Simulation summary

With r2SCANh, we obtain for BaSb₂Te₂S₂ [No. 62] a calculated smallest direct band-gap energy Eg,dir of 1.13 eV and a mass per unit volume of 5.30 g/cm^3.